Simulation summary

With HSE, we obtain for a vacant B site (Va_B) in B2 Ba4 N4 O1 [Cmce, no. 64] a (3+/2+) triple donor level above the valence band of 0.04 eV, a (3+/2+) triple donor level below the conduction band of 3.97 eV, a (2+/+) double donor level above the valence band of 1.59 eV, a (2+/+) double donor level below the conduction band of 2.41 eV, a (+/0) donor level above the valence band of 2.74 eV and a (+/0) donor level below the conduction band of 1.26 eV.
With r2SCAN+rVV10 with HSE06 band edges, we obtain for a substitutional Mn impurity at the Al site (Mn_Al) in Al2 Si1 Te1 [I-42d, no. 122] (remark: further charges may be stable) a (0/-) acceptor level above the valence band of 0.78 eV and a (0/-) acceptor level below the conduction band of 0.80 eV.